First-principles data

When Sb substituting for P (site 6 of 8) in BaP10 in Cmc21 (1 in 60) is calculated with r²SCAN, the calculated width of the largest electronic gap close to E<sub>F</sub> is 1.336 eV and the calculated gap between the highest occupied and lowest unoccupied levels is 1.336 eV.
We ran HSE on As incorporated on the N sublattice (site 5 of 8) in InAl<sub>7</sub>N<sub>8</sub> in Pm, #6 (1 out of 16) and found that its calculated width of the largest electronic gap close to E<sub>F</sub> is 2.653 eV and its calculated gap between the highest occupied and lowest unoccupied levels is 2.653 eV.
We ran HSE on Ge incorporated on the C sublattice in monoclinic BaCO<sub>3</sub> in P2<sub>1</sub>/m, #11 (1 out of 8) and found that its calculated width of the largest electronic gap close to E<sub>F</sub> is 4.732 eV and its calculated gap between the highest occupied and lowest unoccupied levels is 4.732 eV.
We ran r²SCAN+D3(BJ)-ATM on Sn incorporated on the Sc sublattice in Mg<sub>2</sub>ScBiO<sub>6</sub> in R3, #146 (1 out of 7) and found that its calculated width of the largest electronic gap close to E<sub>F</sub> is 2.251 eV and its calculated gap between the highest occupied and lowest unoccupied levels is 0.000 eV.
When Hf incorporated on the Nb sublattice in Sr<sub>2</sub>NbN<sub>3</sub> in C2/c, #15 (1 out of 4) is calculated with r²SCAN+D3(BJ)-ATM, the calculated width of the largest electronic gap close to E<sub>F</sub> is 2.266 eV and the calculated gap between the highest occupied and lowest unoccupied levels is 0.264 eV.
When S substituting for Te (next to 3 Sb) in BiSb3Te3 in C2/m (1 in 18) is calculated with MN15 (remark: doubtful), the calculated width of the largest electronic gap close to E<sub>F</sub> is 0.818 eV and the calculated gap between the highest occupied and lowest unoccupied levels is 0.818 eV.
When NaLaRuH<sub>6</sub> in F-43m, #216 is calculated with MVS, the calculated width of the largest electronic gap close to E<sub>F</sub> is 2.569 eV and the calculated gap between the highest occupied and lowest unoccupied levels is 2.569 eV.
We ran HISS on B4PAs2Sb in Pmm2 and found that its calculated width of the largest electronic gap close to E<sub>F</sub> is 1.542 eV and its calculated gap between the highest occupied and lowest unoccupied levels is 1.542 eV.
When Na<sub>4</sub>HF<sub>3</sub> in Pm-3m, #221 is calculated with HISS, the calculated width of the largest electronic gap close to E<sub>F</sub> is 7.520 eV and the calculated gap between the highest occupied and lowest unoccupied levels is 7.520 eV.
When a neutral Te self-interstitial in CsLuTe<sub>2</sub> in R-3m, #166 (28-atom simulation cell) is calculated with DD-r²SCANH, the calculated width of the largest electronic gap close to E<sub>F</sub> is 2.742 eV and the calculated gap between the highest occupied and lowest unoccupied levels is 2.742 eV.
We ran M06-2X on In6N5As in Cm (remark: doubtful) and found that its calculated width of the largest electronic gap close to E<sub>F</sub> is 2.435 eV and its calculated gap between the highest occupied and lowest unoccupied levels is 2.435 eV.
When Co incorporated on the Mg sublattice in MgCN<sub>2</sub> in R-3m, #166 (1 out of 16) is calculated with HISS, the calculated width of the largest electronic gap close to E<sub>F</sub> is 5.087 eV, the calculated gap between the highest occupied and lowest unoccupied levels is 5.087 eV, the total spin moment per cell is 3 μB and the largest atomic spin magnetic moment is 2.715 μB.